{"compound": "Ba2PtZn3Ge4", "space_group": "P-4m2", "method": "DFT-r2SCAN", "colour CIELAB (L*)": 76, "colour CIELAB (a*)": -3, "colour CIELAB (b*)": -5, "colour CIELAB (C*)": 6}
{"compound": "Y2CuZn3Al4", "space_group": "P-4m2", "method": "DFT-r2SCAN", "colour CIELAB (L*)": 78, "colour CIELAB (a*)": 0.00, "colour CIELAB (b*)": 0.00, "colour CIELAB (C*)": 0.00}